Computed values

According to DFT (r2SCAN), LaAlTeO6 in P-31c has a conventional cell volume (18 atoms) of 233.3 Å³.
At the DFT (r2SCAN) level, LuV30C30H in R-3 shows a unit cell volume (hexagonal axes, Z = 3) of 1683 Å³.
According to rev-vdW-DF2, niobium(V) fluoride (NbF5) in P4/n, No. 85 has a volume of the conventional unit cell of 166.8 Å³ and a number of formula units Z of 2.
According to r2SCANh, Al5Sb3Te3 in Pmm2, No. 25 has a cell volume of 340.1 Å³ and a number of formula units Z of 1.
At the HSEsol level, VMoN in Imma, No. 74 shows a unit cell volume of 128.3 Å³, a number of atoms in the cell of 12 and a volume per atom of 10.69 Å³.
At the DFT (r2SCAN) level, Ge in P43212 shows a unit cell volume of 250.8 Å³ and a number of atoms in the cell of 12.
At the r2SCAN+D3 level, BiHgS2Cl in Pnma, No. 62 shows a cell volume of 479.8 Å³ and a number of atoms in the cell of 20.
At the DFT (r2SCAN) level, CsCd3Sn2 in C2/m, No. 12 shows a unit-cell volume of 746.4 Å³ and a number of atoms in the cell of 24.
According to DFT-PBEsol, CuAgCdSnS4 in I-4 has a unit cell volume (Z = 2) of 354.4 Å³ and a volume per atom of 22.15 Å³.
According to DFT (r2SCAN), La3IrPt2 in C2/m, No. 12 has a volume of the unit cell of 627.4 Å³ and a number of atoms in the cell of 24.
At the DFT-PBEsol level, AgAsSe in Pnma, No. 62 shows a volume of the unit cell of 298.8 Å³, a number of formula units Z of 4 and a volume per atom of 24.90 Å³.
According to r2SCAN+U, LiBa4U3O12 in Im-3m, No. 229 has a cell volume V (Z = 2) of 663.2 Å³ and a volume per atom of 16.58 Å³.
According to rSCAN, YHf2 in R-3m has a cell volume V (hexagonal axes) of 226.3 Å³ and a number of atoms in the cell of 9.
At the SevenNet-l3i5 (machine-learned potential) level, hcp copper shows a cell volume (2 atoms) of 23.57 Å³.
According to hybrid DFT (HSE06), AuAsTe4 in C2/m, No. 12 has a cell volume V (Z = 2) of 317.2 Å³.
At the DFT (r2SCAN) level, CsY2Ru6Ge4As2 in I4/mmm shows a conventional cell volume (30 atoms) of 603.0 Å³ and a volume per atom of 20.10 Å³.